We ran PET-OMat-S (machine-learned potential) on Ni₃AgZn₄ (space group Cmmm, no. 65) and found that its unit cell volume is 208.3 Å³ and its number of formula units Z is 2. We ran PET-MAD-S 1.6 (machine-learned potential) on Pb₃SiGe₄ (space group P4̄3m, no. 215) and found that its unit cell volume (8 atoms) is 233.5 Å³. When MnIn (space group P4/mmm) is calculated with SevenNet-0 (machine-learned potential), the unit cell volume (Z = 1) is 35.79 Å³. We ran rVV10 on gallium(I) chloride (space group Cmcm, no. 63) and found that its unit cell volume (8 atoms) is 206.2 Å³. When Mg₂ZrO₄ (space group C2/m, no. 12) is calculated with r²SCAN, the unit cell volume (14 atoms) is 180.6 Å³. We ran r2SCAN+rVV10 on Zn₃NiS₅ (space group Pmn2₁, no. 31) and found that its unit cell volume (72 atoms) is 1305 Å³. We ran r2SCAN+D3(BJ) on C₁₀H₁₀Br₄N₂Pt (space group C2/m, no. 12) and found that its unit cell volume is 673.8 Å³, its number of formula units Z is 2 and its volume per atom is 12.48 Å³. When SrAgAlF₆ (space group P3̄1c, no. 163) is calculated with r²SCAN, the unit cell volume is 248.8 Å³ and the number of atoms in the cell is 18. When Sm₃MnAlS₇ (space group P6₃, no. 173) is calculated with PBE, the unit cell volume is 519.1 Å³ and the number of atoms in the cell is 24. We ran LDA on W₂IrRh (space group Pmm2, no. 25) and found that its unit cell volume (4 atoms) is 57.38 Å³. We ran WC on B2 RuZr (space group Pm-3m) and found that its unit cell volume (Z = 1) is 34.06 Å³. When Sc₅PBi₂As₂ (space group Imm2, no. 44) is calculated with PET-OMat-S (machine-learned potential), the unit cell volume is 458.6 Å³ and the number of formula units Z is 2.